{"formula": "Zn4InGaO7", "sg": "P63/mmc, #194", "case": "-1.2% biaxial strain parallel to (0001)", "xc": "PBEsol", "remark": "doubtful", "ε_∞ (isotropic average)": 4.772, "polarization-averaged long-wavelength refractive index": 2.184}
{"formula": "NaInSi", "sg": "P4/nmm, #129", "xc": "PBEsol", "average DOS within approximately ±0.2 eV of the Fermi level [states/eV per atom]": 0.162}